First-principles data

Formula & Symmetry & System & Method & S at carrier concentration 1e+18 cm⁻³ and T = 900 K [uV/K] & S at carrier concentration 1e+19 cm⁻³ and T = 900 K [uV/K] & S at carrier concentration 1e+20 cm⁻³ and T = 900 K [uV/K] & S at carrier concentration 1e+21 cm⁻³ and T = 900 K [uV/K] \\
\hline
Ta4Ir5Sb5 & I-4 & holes & HSE06 with spin–orbit coupling & 741 & 544 & 347 & 159 \\